rVV10 predicts that CoMn2O6 (space group No. 162) (remark: doubtful; without LO-TO splitting) has a maximum zone-center phonon frequency (no LO-TO splitting) of 581 1/cm. r2SCAN meta-GGA gives Ga replacing Hf in ordered Hf0.5Zr0.5O2 (space group No. 7) (an ordered alloy) (remark: some electrons of Ga_Hf(-3) may be the host's own; the host may rearrange around Ga_Hf(-3)) a (-/3-) defect level above the top of the valence band of 4.52 eV. r2SCAN meta-GGA predicts that Ti8PdZn3 (space group P4/mmm) has an ε2^inter(0.5 eV) of 39, an ε2^inter(0.75 eV) of 22, an ε2^inter(1 eV) of 32, an ε2^inter(1.25 eV) of 32, an ε2^inter(1.5 eV) of 31 and an ε2^inter(2 eV) of 28. r2SCAN meta-GGA predicts that a (110) slab of L12 Zn3Mn has a work function of 4.3 eV. HSE06 hybrid DFT gives a (001) slab of FeLa3O7 (space group No. 63) (a half layer of LaFe termination above 2 O, from the bulk band edges) a VBM depth below vacuum of 6.4 eV. r2SCAN+U predicts that Ca2Mn(PO4)2·2H2O (space group P-1) (at 300 K) has a phonon thermal conductivity of 3.4 W/m·K, a κ_lat without phonon-isotope scattering of 3.4 W/m·K, a lattice thermal conductivity including grain-boundary scattering (100 nm grains) of 2.8 W/m·K, a lattice thermal diffusivity of 1.4 mm²/s, an isochoric volumetric heat capacity of 2.43 MJ/(m³ K) and a heat-capacity-weighted anharmonic linewidth (% of frequency) of 2.9. r2SCAN meta-GGA gives Y2MoSiO8 (space group I-4) a Fröhlich polaron constant α of conduction electrons of 5.24, an electron polaron stabilization energy of 362 meV, a Fröhlich coupling constant α for holes of 6.96 and an average LO phonon energy of 64 meV. r2SCAN+rVV10 gives Ba3Ge2N2 (space group No. 11) a R(450 nm) of 32 %, a R(550 nm) of 34 %, a R(633 nm) of 33 % and a R(650 nm) of 32 %.